Simulation summary

| Compound | Symmetry | Method | Result |
|---|---|---|---|
| tetragonal As2Fe2Sr | I4/mmm | r²SCAN+rVV10 | cell volume V (10 atoms) 196.4 Å³ |
| tetragonal As2Cd | I4122 | HSE06 | cell volume V 306.0 Å³; number of formula units Z 4; volume per atom 25.50 Å³ |
| cubic KPSr | F-43m | r²SCAN | cell volume V 406.9 Å³; number of formula units Z 4 |
| orthorhombic Mg3S2Te2Zn | Pmm2 | r²SCAN | cell volume V (8 atoms) 214.1 Å³ |
| cubic AuNa | Fm-3m | optPBE-vdW | cell volume V (Z = 4) 217.8 Å³ |
| triclinic Ba2Cu2F7 | P-1 | r²SCAN+U | cell volume V (Z = 1) 187.1 Å³ |
| Sc6InGa2N9 | P-31m | PBE | cell volume V (18 atoms) 203.8 Å³ |
| CaNi2 | P63/mmc | SevenNet-0 (machine-learned potential) | cell volume V (12 atoms) 186.3 Å³; volume per atom 15.52 Å³ |